{"formula": "La2YSe4", "sg": "Cmcm", "xc": "r²SCAN+rVV10", "400–700 nm absorption cross section per volume of a sphere in water in the small-particle limit [μm²/μm³]": 3.8, "700–1350 nm absorption cross section per volume of a sphere in water in the small-particle limit [μm²/μm³]": 9.1}